Task: estimate the r²SCAN result for TaCoB₂ (Pnma).
Answer: mean Bader basin volume (Ta) 11.4 Å³, mean Bader basin volume (Co) 9.9 Å³ and mean Bader basin volume (B) 8.1 Å³

Task: estimate the r²SCAN result for AgZnPS4 (I-4).
Answer: mean Bader basin volume (Ag) 21.3 Å³, mean Bader basin volume (Zn) 13.4 Å³, mean Bader basin volume (P) 10.5 Å³ and mean Bader basin volume (S) 27.6 Å³

Task: estimate the r²SCAN result for CaNi₁₂B₆ (R3̄m).
Answer: mean Bader basin volume (Ca) 12.8 Å³, mean Bader basin volume (Ni) 10.7 Å³ and mean Bader basin volume (B) 8.0 Å³

Q: What does r²SCAN give for NbPd4Au3 (I4/mmm)?
A: The mean Bader basin volume (Nb) is 12.6 Å³, the mean Bader basin volume (Pd) is 15.7 Å³ and the mean Bader basin volume (Au) is 17.9 Å³.